DFT results

Cs3CdPu2S6 (space group C2/m) was studied in r²SCAN+rVV10, where its magnetic moment equals 0.75 μB per atom.
Na2Sr3Cl8 (space group C2/m) was studied in r²SCAN + spin-orbit coupling, where its valence spin splitting equals 0.00 meV, its valence spin splitting coefficient α equals 0.00 eV Å, its conduction spin splitting equals 0.00 meV and its conduction spin splitting coefficient α equals 0.00 eV Å.
Electrons in BaGa2Sb2O7 (space group R32) was studied in HSE06 + spin-orbit coupling, where its Seebeck coefficient at 300 K (doping 1e+18 per cm³) equals -608 μV/K, its Seebeck coefficient at 300 K (doping 1e+19 per cm³) equals -410 μV/K, its Seebeck coefficient at 300 K (doping 1e+20 per cm³) equals -212 μV/K and its Seebeck coefficient at 300 K (doping 1e+21 per cm³) equals -45 μV/K.
KNaGeO3 (space group Pna2_1) was studied in DFT (r2SCAN), where its bulk modulus equals 50 GPa.
Within DFT (PBEsol), Pt3CuGe6 (space group R-3m) (+2% [0001] uniaxial strain) is found to have a density of states within about 0.2 eV of the Fermi level of 0.346 states/eV per atom, an energy relative to the unstrained cell of 3.394 meV/atom and a uniaxial stress, positive in tension of 3.145 GPa.
Within optB86b-vdW, NbIrCo (space group P63/mmc) (at 4 GPa) is found to have a density of states within about 0.2 eV of the Fermi level of 0.799 states/eV per atom.
Sc5AlSb2 (space group I4/mcm) was studied in DFT (r2SCAN), where its quadrupole coupling size (Sb) equals 148 MHz and its highest NQR line (Sb) equals 40.0 MHz.
Within MS1, Al4PAs2Sb (space group P-4m2) is found to have an electron effective mass of 0.32 electron masses.
Hg on Ag's site in AgCuHgGeS4 (space group I-4) (in the growth that favours it most) was studied in r²SCAN with HSE06 band edges, where its formation energy with Fermi level at valence band top (charge +1) equals -0.55 eV and its formation energy with Fermi level at valence band top (charge 0) equals 0.48 eV.
Within DFT (r2SCAN), a (010)-oriented surface of Hf2Al3 (space group Fdd2) (terminated by Al over Hf) is found to have a work function of 4.41 eV.
Zr6C2O (space group Pnnm) was studied in DFT (r2SCAN), where its mean Bader basin volume (Zr) equals 18.2 Å³, its mean Bader basin volume (C) equals 15.3 Å³ and its mean Bader basin volume (O) equals 11.0 Å³.
NH4VO2(HPO4) (space group Pca2_1) was studied in r²SCAN+rVV10, where its shear modulus equals 17.1 GPa, its Young's modulus equals 44.5 GPa, its Poisson ratio equals 0.30, its density equals 2.47 g/cm³, its hydrostatic bulk modulus equals 35.2 GPa and its universal anisotropy index equals 1.1.
The point defect Mg_In in In2S3 (space group R-3c) was studied in r²SCAN with HSE06 band edges, where its unpaired electrons (charge 0) equals 1 and its unpaired electrons (charge -1) equals 0.00.
(H3O)Nd(SO4)2 (space group P2_1/c) was studied in r²SCAN+rVV10, where its formation energy equals -1.85 eV per atom.
Ra2EuUO6 (space group P21/c) was studied in DFT (r2SCAN), where its field gradient Vzz (Ra) equals -10.5 ×10²¹ V/m² and its field gradient's asymmetry (Ra) equals 0.63.
Within r²SCAN+rVV10, Pb3Sb2Te2S4 (space group R-3m) is found to have a magnetic moment of 0.00 μB per atom.